cubic Ti2MoCu (Fm-3m) was studied in r2SCAN meta-GGA, where its lowest zone-centre optic mode frequency (negative when imaginary) equals 185.3 1/cm, its average linear thermal expansion coefficient at room temperature equals 8.222 10⁻⁶/K, its Grüneisen coefficient at a temperature of 300 K equals 1.546, its heat capacity Cp at room temperature equals 95.88 J/(mol K) and its S_298.15 equals 118.92 J/(mol K).
iridarsenite (IrAs2) (P21/c) was studied in PET-OMAD-S (machine-learned potential), where its lowest zone-centre optic mode frequency (negative when imaginary) equals 93.21 1/cm, its average linear thermal expansion coefficient at room temperature equals 6.391 10⁻⁶/K, its Grüneisen coefficient at a temperature of 300 K equals 1.332, its heat capacity Cp at room temperature equals 69.75 J/(mol K) and its S_298.15 equals 87.39 J/(mol K).
orthorhombic KAuSe (Cmcm) was studied in DFT (PBEsol), where its lowest zone-centre optic mode frequency (negative when imaginary) equals 11.30 1/cm, its average linear thermal expansion coefficient at room temperature equals 36.94 10⁻⁶/K, its Grüneisen coefficient at a temperature of 300 K equals 1.116, its heat capacity Cp at room temperature equals 75.42 J/(mol K) and its S_298.15 equals 146.73 J/(mol K).
hexagonal YHf2B6 (P6/mmm) was studied in r2SCAN meta-GGA, where its lowest zone-centre optic mode frequency (negative when imaginary) equals 157.4 1/cm, its average linear thermal expansion coefficient at room temperature equals 5.411 10⁻⁶/K, its Grüneisen coefficient at a temperature of 300 K equals 1.395, its heat capacity Cp at room temperature equals 151.29 J/(mol K) and its S_298.15 equals 127.98 J/(mol K).
MgGe2 (R-3m) was studied in DFT (PBEsol), where its lowest zone-centre optic mode frequency (negative when imaginary) equals 159.5 1/cm, its average linear thermal expansion coefficient at room temperature equals 16.51 10⁻⁶/K, its Grüneisen coefficient at a temperature of 300 K equals 1.448, its heat capacity Cp at room temperature equals 72.99 J/(mol K) and its S_298.15 equals 107.64 J/(mol K).
rhombohedral GaAlTe3 (R32) was studied in PET-OMAD-S (machine-learned potential), where its lowest zone-centre optic mode frequency (negative when imaginary) equals 41.66 1/cm, its average linear thermal expansion coefficient at room temperature equals 13.11 10⁻⁶/K, its Grüneisen coefficient at a temperature of 300 K equals 1.476, its heat capacity Cp at room temperature equals 122.25 J/(mol K) and its S_298.15 equals 210.20 J/(mol K).
Ga2Al3P5 (Imm2) was studied in DFT (PBEsol), where its lowest zone-centre optic mode frequency (negative when imaginary) equals 90.98 1/cm, its average linear thermal expansion coefficient at room temperature equals 3.254 10⁻⁶/K, its Grüneisen coefficient at a temperature of 300 K equals 0.487, its heat capacity Cp at room temperature equals 211.3 J/(mol K) and its S_298.15 equals 236.1 J/(mol K).
Within r2SCAN meta-GGA, cubic Y3ScO (Pm-3m) is found to have a lowest zone-centre optic mode frequency (negative when imaginary) of 140.4 1/cm, an average linear thermal expansion coefficient at room temperature of 12.79 10⁻⁶/K, a Grüneisen coefficient at a temperature of 300 K of 1.488, a heat capacity Cp at room temperature of 123.70 J/(mol K) and a S_298.15 of 174.65 J/(mol K).
Within DFT (PBEsol), chalcopyrite CdSnP2 (I-42d) is found to have a lowest zone-centre optic mode frequency (negative when imaginary) of 56.41 1/cm, an average linear thermal expansion coefficient at room temperature of 4.485 10⁻⁶/K, a Grüneisen coefficient at a temperature of 300 K of 0.582, a heat capacity Cp at room temperature of 90.96 J/(mol K) and a S_298.15 of 133.12 J/(mol K). In experiments on it, the standard entropy is 150.7 J/(mol K).
orthorhombic RbO (Immm) was studied in DFT (PBEsol), where its lowest zone-centre optic mode frequency (negative when imaginary) equals 91.13 1/cm, its average linear thermal expansion coefficient at room temperature equals 28.37 10⁻⁶/K, its Grüneisen coefficient at a temperature of 300 K equals 1.445, its heat capacity Cp at room temperature equals 46.52 J/(mol K) and its S_298.15 equals 71.06 J/(mol K).
Within DFT (PBEsol), cubic HfTi3CN3 (Pm-3m) is found to have a lowest zone-centre optic mode frequency (negative when imaginary) of 203.0 1/cm, an average linear thermal expansion coefficient at room temperature of 6.282 10⁻⁶/K, a Grüneisen coefficient at a temperature of 300 K of 1.773, a heat capacity Cp at room temperature of 150.08 J/(mol K) and a S_298.15 of 126.32 J/(mol K).
Within PET-OMAD-S (machine-learned potential), trigonal CaMg2PAs (P3m1) is found to have a lowest zone-centre optic mode frequency (negative when imaginary) of 133.5 1/cm, an average linear thermal expansion coefficient at room temperature of 14.56 10⁻⁶/K, a linear thermal expansion coefficient perpendicular to the c axis at room temperature of 11.57 10⁻⁶/K, a c-axis coefficient of thermal expansion (CTE) at room temperature of 20.55 10⁻⁶/K, a Grüneisen coefficient at a temperature of 300 K of 1.337 and a heat capacity Cp at room temperature of 116.25 J/(mol K).